Calculated properties

derived from AMSET without the carriers' screening of phonons (r2SCAN's bands fitted to HSE06's, with spin-orbit coupling), and from the phonons' Boltzmann equation (r2SCAN+rVV10) predicts that CdBeSe2 (I-42d, no. 122) (temperature: 300) has a peak figure of merit with holes at 300 K for the calculated lattice of 0.0214.